- cubic double perovskite Ba2MgWO6: HSE frequency of the highest optical mode at Γ with LO–TO splitting 832 1/cm
- β-K2CrO4: r²SCAN frequency of the highest optical mode at Γ with LO–TO splitting 992 1/cm